Calculated properties

PBE gives YbMnO2 in R-3m (remark: not the ground state; 4f moments left out) a total magnetic moment per formula unit of 5.0 μB.
r2SCAN+rVV10 predicts that AgSbCl4 in No. 13 has a total magnetic moment per formula unit of 0.00 μB.
r2SCAN+U predicts that CaFe3Ti4O12 in Im-3 (remark: the magnetic order is undecided) has a total magnetic moment per formula unit of 12.0 μB.
r2SCAN gives Zr3AsTe3 in No. 176 a total magnetic moment per formula unit of 0.00 μB.
r2SCAN+rVV10 predicts that La2MgO4 in No. 64 has a total magnetic moment per formula unit of 0.00 μB.
RS-DDH gives Na3CrO8 in No. 121 (remark: another spin order may be lower) a total magnetic moment per formula unit of 1.00 μB.
r2SCAN predicts that WRhCo2 in P4/mmm (remark: another spin order may be lower) has a total magnetic moment per formula unit of 1.04 μB.
r2SCAN predicts that KHf3TaC3S2 in No. 160 has a total magnetic moment per formula unit of 0.00 μB.